Calculated properties

With LDA, we obtain for GaRuZn [Pmmm] a unit-cell volume of 47.87 Å³, a number of formula units Z of 1 and a volume per atom of 15.96 Å³.